{"compound": "intermetallic FePd2Cu", "space_group": "P4/mmm", "method": "DFT-PBEsol", "conventional cell volume [Å³]": 52.51, "number of formula units Z": 1, "volume per atom [Å³]": 13.13}
{"compound": "intermetallic IrNiCu4Ga4", "space_group": "P4mm", "method": "SevenNet-0 (machine-learned potential)", "remark": "doubtful: it relaxed to a cell whose proportions differ from the given one's by over 8%", "cell volume V [Å³]": 134.3, "number of atoms in the cell": 10}
{"compound": "NaAsF6", "space_group": "R-3", "method": "PBE0", "unit-cell volume (hexagonal axes, Z = 3) [Å³]": 372.7}
{"compound": "titanium molybdenum nitride TiMoN2", "space_group": "P-3m1", "method": "TPSS", "unit-cell volume [Å³]": 39.50, "number of formula units Z": 1}